First-principles data

r²SCAN with HSE06 band edges gives the point defect Ba_{K} in KErO2 (R-3m) (growth conditions most conducive to defect formation) (remark: further charges may be stable) a formation energy with Fermi level at valence band top (charge +1) of -3.14 eV and a formation energy with Fermi level at valence band top (charge -1) of 7.26 eV.
r²SCAN with HSE06 band edges predicts that the point defect Sc_{i} in ScVO4 (Cmcm) (growth conditions most conducive to defect formation) (remark: further charges may be stable) has a formation energy with Fermi level at valence band top (charge +3) of -7.25 eV, a formation energy with Fermi level at valence band top (charge +2) of -4.26 eV and a formation energy with Fermi level at valence band top (charge 0) of 3.13 eV.